Calculated properties

## BiS6Sn3 (P21/m, monoclinic)
r²SCAN+rVV10 results
V/N: 24.5 Å³ per atom

## Cs2Cd(SeO3)2 (R-3m)
DFT-r2SCAN results
energy separation ΔE to the next valence band: 0.00 eV

## Ca5Cu2Au (I4/mcm)
DFT-r2SCAN results
C11: 59.2 GPa
C12: 24.9 GPa
C13: 29.4 GPa
C33: 47.3 GPa
C44: 17.1 GPa
C66: 17.6 GPa

## Sc2Se4Sr(011) (P2/m, monoclinic)
r²SCAN+rVV10 results
surface energy per unit area: 0.66 J m-2

## Y2GaSbO7 (Imma)
DFT-r2SCAN results
electron polaron coupling constant α: 1.92
E_b (electron polaron): 120 meV
e⁻ polaron eff. mass: 0.57 m_e
Fröhlich polaron coupling constant for holes: 3.49
polaron binding energy E_p (holes): 223 meV
h⁺ polaron eff. mass: 3.0 m_e

## RbGeI3 (P212121)
r²SCAN+rVV10 results
remark: without LO-TO splitting
top zone-centre optical mode: 170 cm-1

## Ge4PdPt3Y2 (P-4m2, tetragonal)
DFT-r2SCAN results
calculated band-gap energy (incl. SOC): 0.00 eV

## In2VF6 (C2/m), spins ferromagnetic
PBE0 results
maximum site-projected spin moment: 1.011 Bohr magnetons

## C15H10N4O2 (P-1, triclinic)
r²SCAN+rVV10 shifted to the HSE06 gap results
long-wavelength refractive index: 1.85
high-frequency dielectric constant: 3.41
real refractive index (589 nm): 1.91
optical birefringence (λ → ∞): 0.368
optical birefringence at 589 nm: 0.415
V_d: 17

## BaMg3Pd (Pm-3m, cubic)
DFT-r2SCAN results
DOS(E_F): 0.58 per eV per atom

## Cu2HgSiSe4 (Pmn21)
DFT-r2SCAN results
C44: 21.0 GPa
C55: 22.7 GPa
C66: 24.1 GPa

## Ba2PtGaO6 (R-3m)
DFT-r2SCAN results
V_zz(Ga): 0.29 ×10²¹ V/m²
asymmetry parameter of the electric field gradient at Ga: 0.00
Ga NQCC (absolute value): 1.19 MHz
highest nuclear quadrupole resonance frequency of gallium: 0.593 MHz

## low quartz (silica), C(O) center
DFT-HSE06 results
metastable (2+/1+) defect level above the top of the valence band: 2.23 eV
metastable (2+/1+) defect level below the bottom of the conduction band: 5.55 eV
metastable (1+/0) defect level above the top of the valence band: 1.69 eV
metastable (1+/0) defect level below the bottom of the conduction band: 6.10 eV

## Bi2O6VZn (P4mm, tetragonal)
DFT-HSE06 results
calculated min. direct gap: 2.62 eV
calculated band-gap energy (incl. SOC): 2.16 eV

## P4Sn3 (P-43m, cubic)
DFT-r2SCAN results
photon energy at which the absorption coefficient reaches 10 μm⁻¹: 1.791 eV
reflectivity at 589 nm: 40.98 %
real refractive index (589 nm): 4.340
optical extinction coefficient at a wavelength of 589 nm: 0.949
real refractive index (193 nm): 1.255
optical extinction coefficient at a wavelength of 193 nm: 2.573

## Cd5HgSe4Te2 (P3m1, trigonal), under uniaxial strain of +4.5% in the [11-20] direction, other dimensions fixed
DFT-r2SCAN results
lowest zone-centre optic mode frequency (negative when imaginary): 17.82 cm-1

## wolframite-type magnesium molybdate, Nb(Mo) center
r²SCAN with HSE06 band edges results
(0/1−) defect level above the top of the valence band: 1.15 eV
(0/1−) defect level below the bottom of the conduction band: 2.79 eV

## BDyPt3 (P4mm, tetragonal), conduction electrons
r²SCAN with spin–orbit coupling results
remark: The undoped crystal's own electrons and holes change the coefficient by 10 μV/K or more up to 10²¹ per cm³ at 300 K, up to 10²¹ at 600 K and up to 10²¹ at 900 K, and the second set's often at heavier doping and lower temperature too. Those values hang on the overlap, and on giving electrons and holes the same relaxation time. r2SCAN can close a real gap. In the DFT code and without spin-orbit coupling, HSE06 gives these bands no gap
Seebeck coefficient at 900 K and a carrier concentration of 1e+18 cm⁻³: 0 uV/K
Seebeck coefficient at 900 K and a carrier concentration of 1e+19 cm⁻³: 0 uV/K
Seebeck coefficient at 900 K and a carrier concentration of 1e+20 cm⁻³: -1 uV/K
Seebeck coefficient at 900 K and a carrier concentration of 1e+21 cm⁻³: -5 uV/K

## tetragonal barium peroxide, shear strain of +3% between the [001] and [110] directions
DFT-PBEsol results
lowest zone-centre optic mode frequency (negative when imaginary): 162.9 cm-1
mean electronic dielectric constant ε_∞: 3.677
directionally averaged long-wavelength refractive index: 1.917
measured: unstrained BaO2 (I4/mmm): refractive index 1.85 (at 589 nm, greatest principal value)

## LaRh3Si2 (Imma, orthorhombic)
DFT-r2SCAN results
ΔH_f: -1.12 eV/atom

## Ga2Ru3Zr2 (C2/m, monoclinic)
DFT-r2SCAN results
calculated electronic band gap: 0.00 eV

## Al3CoGe2Y3 (P-62m, hexagonal)
DFT-r2SCAN results
⟨ε_2^inter⟩ (800–2500 nm): 14

## N3Sn4Sr12 (P4/mmm, tetragonal)
DFT-r2SCAN results
total spin moment M_spin with spin–orbit coupling (SOC): 0.96 μB per formula unit

## CaPO3 (P21/c), at 600 K
DFT-r2SCAN results
κ_L along a in a single 100 nm grain: 2.4 W/mK
lattice thermal conductivity κ_L of an individual 100 nm crystallite along the b axis: 1.2 W/mK
single-grain lattice thermal conductivity κ_l (c axis, 100 nm grain): 1.9 W/mK

## VNi6Cu (P-6m2)
DFT-r2SCAN results
magnetization M: 0.00 μ_B/atom

## As4Ni3PdTiZr2 (Pm, monoclinic)
DFT-r2SCAN results
Ni–As nearest-neighbor distance: 2.33 Å
Pd–As nearest-neighbor distance: 2.47 Å
Zr–As nearest-neighbor distance: 2.60 Å
Ti–As nearest-neighbor distance: 2.66 Å

## germanium dibromide (P21/c, monoclinic)
r²SCAN+rVV10 shifted to the HSE06 gap results
real part of the refractive index at 589 nm with the electric field 8° off the a axis: 2.32
b-axis refractive index at 589 nm: 2.38
589 nm index of refraction with vibration direction nearly normal to (001): 2.49

## Y4PtAl3 (Pmm2), Cu substituting for Pt, 1 in 4
DFT-PBEsol results
substitution energy E_sub: 2.11 eV

## NaLa2OsO6 (P21/c), (010) surface, ending in O over O and La
DFT-r2SCAN results
Δz of surface O (positive away from the slab center): -0.33 Å

## a-Ta-Bi-Ti-O (cation ratio Ta:Bi:Ti = 74:14:12)
r²SCAN+rVV10 results
remark: a learned potential made the glass
density d: 7.47 g/cm3

## Mg9Pd2Y (I41/amd, tetragonal)
DFT-r2SCAN results
free-carrier plasma frequency: 3.57 eV
RMS Fermi velocity: 3.98 ×10⁵ m/s
product of resistivity and mean free path: 17.0 ×10⁻¹⁶ Ω m²
min. plasma freq.: 3.45 eV
largest intraband plasma frequency: 3.63 eV
best-axis ρλ: 16.7 ×10⁻¹⁶ Ω m²

## CoGaNiTa (P-42m, tetragonal)
DFT-HSE06 results
magnetization M: 0.44 μ_B/atom